Calculated properties

Crystal & Symmetry & Functional & DOS within ~0.2 eV of E$_F$ [states/eV per atom] \\
\hline
NbV2As & Cmcm & MS1 & 0.576 \\
Ge$_3$SSe$_2$Te$_3$ & P3m1, no. 156 & r2SCAN+rVV10 & 0.484 \\